{"formula": "Zr3Ti2TaN6", "sg": "C2/m", "xc": "r²SCAN", "bare plasma frequency ω_pl [eV]": 7.42, "root-mean-square Fermi velocity [×10⁵ m/s]": 7.78, "ρ_0 × λ [×10⁻¹⁶ Ω m²]": 7.26, "lowest free-carrier plasma energy [eV]": 7.29, "ω_p,max [eV]": 7.66, "ρ × λ (best axis) [×10⁻¹⁶ Ω m²]": 6.90}
{"formula": "Sc4NiCu2Al intermetallic", "sg": "R-3m", "xc": "r²SCAN", "bare plasma frequency ω_pl [eV]": 4.24, "root-mean-square Fermi velocity [×10⁵ m/s]": 4.09, "ρ_0 × λ [×10⁻¹⁶ Ω m²]": 11.8, "lowest free-carrier plasma energy [eV]": 3.81, "ω_p,max [eV]": 4.44, "ρ × λ (best axis) [×10⁻¹⁶ Ω m²]": 10.8}
{"formula": "La6YMg5 intermetallic", "sg": "Cmmm", "xc": "r²SCAN", "bare plasma frequency ω_pl [eV]": 2.26, "root-mean-square Fermi velocity [×10⁵ m/s]": 2.50, "ρ_0 × λ [×10⁻¹⁶ Ω m²]": 25.6, "lowest free-carrier plasma energy [eV]": 2.14, "ω_p,max [eV]": 2.38, "ρ × λ (best axis) [×10⁻¹⁶ Ω m²]": 22.3}
{"formula": "Bi2 O8 Sb1 Y1", "sg": "Cmmm", "xc": "r²SCAN", "bare plasma frequency ω_pl [eV]": 2.01, "root-mean-square Fermi velocity [×10⁵ m/s]": 3.77, "ρ_0 × λ [×10⁻¹⁶ Ω m²]": 47.9, "lowest free-carrier plasma energy [eV]": 0.85, "ω_p,max [eV]": 2.53, "ρ × λ (best axis) [×10⁻¹⁶ Ω m²]": 30.2}
{"formula": "lanthanum zinc aluminum germanide (La3ZnAl3Ge2)", "sg": "P-62m", "xc": "r²SCAN", "bare plasma frequency ω_pl [eV]": 2.17, "root-mean-square Fermi velocity [×10⁵ m/s]": 3.62, "ρ_0 × λ [×10⁻¹⁶ Ω m²]": 42.0, "lowest free-carrier plasma energy [eV]": 2.01, "ω_p,max [eV]": 2.25, "ρ × λ (best axis) [×10⁻¹⁶ Ω m²]": 37.9}
{"formula": "ordered Ba0.5Ca0.5PdAs", "sg": "P-3m1", "xc": "r²SCAN", "bare plasma frequency ω_pl [eV]": 4.68, "root-mean-square Fermi velocity [×10⁵ m/s]": 5.55, "ρ_0 × λ [×10⁻¹⁶ Ω m²]": 15.3, "lowest free-carrier plasma energy [eV]": 1.75, "ω_p,max [eV]": 5.59, "ρ × λ (best axis) [×10⁻¹⁶ Ω m²]": 11.8}
{"formula": "Ca8Pd2Al", "sg": "C2/m", "xc": "r²SCAN", "bare plasma frequency ω_pl [eV]": 2.49, "root-mean-square Fermi velocity [×10⁵ m/s]": 3.63, "ρ_0 × λ [×10⁻¹⁶ Ω m²]": 30.7, "lowest free-carrier plasma energy [eV]": 2.35, "ω_p,max [eV]": 2.70, "ρ × λ (best axis) [×10⁻¹⁶ Ω m²]": 26.9}
{"formula": "tantalum molybdenum boride (Ta2MoB2)", "sg": "P4/mbm", "xc": "r²SCAN", "bare plasma frequency ω_pl [eV]": 3.24, "root-mean-square Fermi velocity [×10⁵ m/s]": 4.81, "ρ_0 × λ [×10⁻¹⁶ Ω m²]": 24.3, "lowest free-carrier plasma energy [eV]": 2.99, "ω_p,max [eV]": 3.68, "ρ × λ (best axis) [×10⁻¹⁶ Ω m²]": 18.2}
{"formula": "manganese cobalt silicide (MnCoSi2)", "sg": "P4/mmm", "xc": "r²SCAN", "bare plasma frequency ω_pl [eV]": 4.03, "root-mean-square Fermi velocity [×10⁵ m/s]": 6.55, "ρ_0 × λ [×10⁻¹⁶ Ω m²]": 20.5, "lowest free-carrier plasma energy [eV]": 3.82, "ω_p,max [eV]": 4.42, "ρ × λ (best axis) [×10⁻¹⁶ Ω m²]": 16.2}
{"formula": "La3Zn8 intermetallic", "sg": "Immm", "xc": "r²SCAN", "bare plasma frequency ω_pl [eV]": 3.86, "root-mean-square Fermi velocity [×10⁵ m/s]": 4.05, "ρ_0 × λ [×10⁻¹⁶ Ω m²]": 14.3, "lowest free-carrier plasma energy [eV]": 3.04, "ω_p,max [eV]": 4.46, "ρ × λ (best axis) [×10⁻¹⁶ Ω m²]": 10.0}
{"formula": "strontium titanium oxide (Sr3Ti2O6)", "sg": "Immm", "xc": "r2SCAN+U", "bare plasma frequency ω_pl [eV]": 1.50, "root-mean-square Fermi velocity [×10⁵ m/s]": 3.28, "ρ_0 × λ [×10⁻¹⁶ Ω m²]": 72.6, "lowest free-carrier plasma energy [eV]": 0.24, "ω_p,max [eV]": 2.58, "ρ × λ (best axis) [×10⁻¹⁶ Ω m²]": 24.9}
{"formula": "MoCrIr6 intermetallic", "sg": "P-6m2", "xc": "r²SCAN", "bare plasma frequency ω_pl [eV]": 5.23, "root-mean-square Fermi velocity [×10⁵ m/s]": 4.86, "ρ_0 × λ [×10⁻¹⁶ Ω m²]": 9.48, "lowest free-carrier plasma energy [eV]": 4.99, "ω_p,max [eV]": 5.69, "ρ × λ (best axis) [×10⁻¹⁶ Ω m²]": 7.80}
{"formula": "strontium rhodium copper germanide (Sr2Rh2CuGe3)", "sg": "Amm2", "xc": "r²SCAN", "bare plasma frequency ω_pl [eV]": 3.14, "root-mean-square Fermi velocity [×10⁵ m/s]": 3.81, "ρ_0 × λ [×10⁻¹⁶ Ω m²]": 21.0, "lowest free-carrier plasma energy [eV]": 2.80, "ω_p,max [eV]": 3.60, "ρ × λ (best axis) [×10⁻¹⁶ Ω m²]": 17.3}
{"formula": "Ta2Mo3 intermetallic", "sg": "P4/mmm", "xc": "r²SCAN", "bare plasma frequency ω_pl [eV]": 7.21, "root-mean-square Fermi velocity [×10⁵ m/s]": 8.33, "ρ_0 × λ [×10⁻¹⁶ Ω m²]": 8.38, "lowest free-carrier plasma energy [eV]": 6.74, "ω_p,max [eV]": 7.43, "ρ × λ (best axis) [×10⁻¹⁶ Ω m²]": 7.85}
{"formula": "Zr6ZnIn", "sg": "Pm-3", "xc": "r²SCAN", "bare plasma frequency ω_pl [eV]": 2.78, "root-mean-square Fermi velocity [×10⁵ m/s]": 4.07, "ρ_0 × λ [×10⁻¹⁶ Ω m²]": 28.7}
{"formula": "Cu3Au3Zn", "sg": "P63/m", "xc": "r²SCAN", "bare plasma frequency ω_pl [eV]": 6.99, "root-mean-square Fermi velocity [×10⁵ m/s]": 10.1, "ρ_0 × λ [×10⁻¹⁶ Ω m²]": 10.6, "lowest free-carrier plasma energy [eV]": 6.47, "ω_p,max [eV]": 7.91, "ρ × λ (best axis) [×10⁻¹⁶ Ω m²]": 8.54}
{"formula": "ScHfFe4 intermetallic", "sg": "F-43m", "xc": "r²SCAN", "bare plasma frequency ω_pl [eV]": 3.32, "root-mean-square Fermi velocity [×10⁵ m/s]": 4.06, "ρ_0 × λ [×10⁻¹⁶ Ω m²]": 20.8, "transport spin polarization P_t [%]": 54}
{"formula": "zirconium rhodium antimonide (Zr2Rh5Sb)", "sg": "Pbam", "xc": "r²SCAN", "bare plasma frequency ω_pl [eV]": 0.73, "root-mean-square Fermi velocity [×10⁵ m/s]": 2.85, "ρ_0 × λ [×10⁻¹⁶ Ω m²]": 293, "lowest free-carrier plasma energy [eV]": 0.60, "ω_p,max [eV]": 0.91, "ρ × λ (best axis) [×10⁻¹⁶ Ω m²]": 206}
{"formula": "Sr3Ca2Mg4 intermetallic", "sg": "P-3m1", "xc": "r²SCAN", "bare plasma frequency ω_pl [eV]": 3.13, "root-mean-square Fermi velocity [×10⁵ m/s]": 3.88, "ρ_0 × λ [×10⁻¹⁶ Ω m²]": 21.3, "lowest free-carrier plasma energy [eV]": 3.00, "ω_p,max [eV]": 3.38, "ρ × λ (best axis) [×10⁻¹⁶ Ω m²]": 19.3}
{"formula": "NiTi6N4", "sg": "Cmcm", "xc": "r²SCAN", "bare plasma frequency ω_pl [eV]": 2.98, "root-mean-square Fermi velocity [×10⁵ m/s]": 2.81, "ρ_0 × λ [×10⁻¹⁶ Ω m²]": 17.0, "lowest free-carrier plasma energy [eV]": 2.34, "ω_p,max [eV]": 3.74, "ρ × λ (best axis) [×10⁻¹⁶ Ω m²]": 11.0}
{"formula": "barium rhodium carbide (Ba4Rh3C5)", "sg": "C2/m", "xc": "r²SCAN", "bare plasma frequency ω_pl [eV]": 1.89, "root-mean-square Fermi velocity [×10⁵ m/s]": 2.77, "ρ_0 × λ [×10⁻¹⁶ Ω m²]": 41.9, "lowest free-carrier plasma energy [eV]": 0.60, "ω_p,max [eV]": 2.73, "ρ × λ (best axis) [×10⁻¹⁶ Ω m²]": 20.8}
{"formula": "yttrium americium nitride (YAmN2)", "sg": "R-3m", "xc": "r²SCAN", "bare plasma frequency ω_pl [eV]": 2.64, "root-mean-square Fermi velocity [×10⁵ m/s]": 2.89, "ρ_0 × λ [×10⁻¹⁶ Ω m²]": 21.1, "lowest free-carrier plasma energy [eV]": 1.75, "ω_p,max [eV]": 2.99, "ρ × λ (best axis) [×10⁻¹⁶ Ω m²]": 16.4}
{"formula": "calcium palladium zinc boride (Ca2Pd6ZnB)", "sg": "R-3m", "xc": "r²SCAN", "bare plasma frequency ω_pl [eV]": 3.57, "root-mean-square Fermi velocity [×10⁵ m/s]": 5.67, "ρ_0 × λ [×10⁻¹⁶ Ω m²]": 22.9, "lowest free-carrier plasma energy [eV]": 3.37, "ω_p,max [eV]": 3.93, "ρ × λ (best axis) [×10⁻¹⁶ Ω m²]": 18.2}
{"formula": "Ba3Pd3Pt", "sg": "C2/m", "xc": "r²SCAN", "bare plasma frequency ω_pl [eV]": 1.97, "root-mean-square Fermi velocity [×10⁵ m/s]": 3.41, "ρ_0 × λ [×10⁻¹⁶ Ω m²]": 46.2, "lowest free-carrier plasma energy [eV]": 1.62, "ω_p,max [eV]": 2.48, "ρ × λ (best axis) [×10⁻¹⁶ Ω m²]": 30.7}
{"formula": "HfPdGa2 intermetallic", "sg": "P4/mmm", "xc": "r²SCAN", "bare plasma frequency ω_pl [eV]": 5.86, "root-mean-square Fermi velocity [×10⁵ m/s]": 7.27, "ρ_0 × λ [×10⁻¹⁶ Ω m²]": 10.7, "lowest free-carrier plasma energy [eV]": 5.40, "ω_p,max [eV]": 6.07, "ρ × λ (best axis) [×10⁻¹⁶ Ω m²]": 10.1}
{"formula": "TiNi14Ga intermetallic", "sg": "P4/mmm", "xc": "r²SCAN", "bare plasma frequency ω_pl [eV]": 3.36, "root-mean-square Fermi velocity [×10⁵ m/s]": 2.11, "ρ_0 × λ [×10⁻¹⁶ Ω m²]": 12.9, "lowest free-carrier plasma energy [eV]": 2.84, "ω_p,max [eV]": 3.59, "ρ × λ (best axis) [×10⁻¹⁶ Ω m²]": 12.0}
{"formula": "Bi1 C2 Ga1 Y4", "sg": "P-6m2", "xc": "r²SCAN", "bare plasma frequency ω_pl [eV]": 4.13, "root-mean-square Fermi velocity [×10⁵ m/s]": 8.71, "ρ_0 × λ [×10⁻¹⁶ Ω m²]": 26.0, "lowest free-carrier plasma energy [eV]": 0.29, "ω_p,max [eV]": 5.05, "ρ × λ (best axis) [×10⁻¹⁶ Ω m²]": 17.4}
{"formula": "V2MnPd9 intermetallic", "sg": "P4/mmm", "xc": "r²SCAN", "bare plasma frequency ω_pl [eV]": 3.42, "root-mean-square Fermi velocity [×10⁵ m/s]": 2.92, "ρ_0 × λ [×10⁻¹⁶ Ω m²]": 13.6, "lowest free-carrier plasma energy [eV]": 1.93, "ω_p,max [eV]": 3.97, "ρ × λ (best axis) [×10⁻¹⁶ Ω m²]": 10.5}
{"formula": "Ti8NiAu3 intermetallic", "sg": "P4/mmm", "xc": "r²SCAN", "bare plasma frequency ω_pl [eV]": 2.85, "root-mean-square Fermi velocity [×10⁵ m/s]": 3.25, "ρ_0 × λ [×10⁻¹⁶ Ω m²]": 21.9, "lowest free-carrier plasma energy [eV]": 2.60, "ω_p,max [eV]": 2.98, "ρ × λ (best axis) [×10⁻¹⁶ Ω m²]": 19.9}
{"formula": "Pt5Cu4Zn intermetallic", "sg": "P4/mmm", "xc": "r²SCAN", "bare plasma frequency ω_pl [eV]": 6.63, "root-mean-square Fermi velocity [×10⁵ m/s]": 6.60, "ρ_0 × λ [×10⁻¹⁶ Ω m²]": 8.33, "lowest free-carrier plasma energy [eV]": 5.77, "ω_p,max [eV]": 7.02, "ρ × λ (best axis) [×10⁻¹⁶ Ω m²]": 7.07}
{"formula": "BaRhAl2 intermetallic", "sg": "Pnma", "xc": "r²SCAN", "bare plasma frequency ω_pl [eV]": 1.91, "root-mean-square Fermi velocity [×10⁵ m/s]": 2.13, "ρ_0 × λ [×10⁻¹⁶ Ω m²]": 31.4, "lowest free-carrier plasma energy [eV]": 1.88, "ω_p,max [eV]": 1.96, "ρ × λ (best axis) [×10⁻¹⁶ Ω m²]": 30.7}
{"formula": "Mg3ZrCo8 intermetallic", "sg": "R3m", "xc": "r²SCAN", "bare plasma frequency ω_pl [eV]": 3.68, "root-mean-square Fermi velocity [×10⁵ m/s]": 2.79, "ρ_0 × λ [×10⁻¹⁶ Ω m²]": 12.7, "lowest free-carrier plasma energy [eV]": 3.34, "ω_p,max [eV]": 3.84, "ρ × λ (best axis) [×10⁻¹⁶ Ω m²]": 11.5}